{"compound": "C2/c YNbO4(010) on P63/mmc BN(0001)", "method": "r2SCAN+rVV10 with HSE06 band edges", "valence offset (film less substrate) [eV]": -1.88, "conduction offset (film less substrate) [eV]": -2.22}
{"compound": "hexagonal CdSe(10-10)/orthorhombic OsSb2(101) interface", "method": "r2SCAN+rVV10 with HSE06 band edges", "valence offset (film less substrate) [eV]": -0.93, "conduction offset (film less substrate) [eV]": -0.35}
{"compound": "monoclinic As2Se3(010)/cubic La2Zr2O7(110) interface", "method": "r2SCAN+rVV10 with HSE06 band edges", "valence offset (film less substrate) [eV]": 1.28, "conduction offset (film less substrate) [eV]": -2.30}
{"compound": "tetragonal CuAlS2(101)/orthorhombic LaScO3(001) interface", "method": "r2SCAN+rVV10 with HSE06 band edges", "valence offset (film less substrate) [eV]": 2.62, "conduction offset (film less substrate) [eV]": -0.0792}
{"compound": "tetragonal AlInP2(100) [zincblende (110)]/rhombohedral BaTiO3(11-20) interface", "method": "r2SCAN+rVV10 with HSE06 band edges", "valence offset (film less substrate) [eV]": 3.44, "conduction offset (film less substrate) [eV]": 1.96}
{"compound": "cubic Rb2Se(111)/tetragonal MnF2(101) interface", "method": "r2SCAN+rVV10 with HSE06 band edges", "valence offset (film less substrate) [eV]": 1.07, "conduction offset (film less substrate) [eV]": -1.12}
{"compound": "tetragonal SnO(001)/tetragonal Ca2ZnN2(001) interface", "method": "r2SCAN+rVV10 with HSE06 band edges", "valence offset (film less substrate) [eV]": -0.157, "conduction offset (film less substrate) [eV]": -1.51}
{"compound": "cubic PbS(100)/cubic Li3NbO4(100) interface", "method": "r2SCAN+rVV10 with HSE06 band edges", "valence offset (film less substrate) [eV]": 2.71}